{"compound": "Na2Rh", "space_group": "Fm-3m", "system": "pressurized to 1 GPa", "method": "PBEsol+DMFT", "largest long-lived d-shell local moment in the paramagnetic state [μB]": 0.846, "largest instantaneous d-shell magnetic moment [μB]": 1.029}